Computed values

RhB (space group P63/mmc) | r²SCAN, quasi-harmonic to first order, at constant pressure, with the electrons' part, if any | r2SCAN-calculated heat capacity Cp at 300 K: 40.6 J/(mol K)